Calculated properties

Within r2SCAN+SOC, Mo4SnPN2 (space group P-6m2, no. 187) is found to have a volume of the unit cell (8 atoms) of 111.9 Å³.
Within DFT-r2SCAN, PbZn2O3 (space group Immm, no. 71) is found to have a volume of the unit cell (12 atoms) of 151.0 Å³ and a volume per atom of 12.58 Å³.
W2Mo13 (space group P-1, no. 2) was studied in DFT-r2SCAN, where its volume of the unit cell equals 235.0 Å³ and its number of formula units Z equals 1.
ZrPt2Si2 (space group P4/nmm, no. 129) was studied in DFT-r2SCAN, where its volume of the unit cell (Z = 2) equals 161.4 Å³.